Simulation summary

At the hybrid DFT (HSE06) level, HfTiN2 in I41/amd shows a unit cell volume (16 atoms) of 168.9 Å³.

At the DFT (PBEsol) level, TlAlPAs in P4̄m2 shows a volume of the unit cell of 198.0 Å³ and a number of atoms in the cell of 8.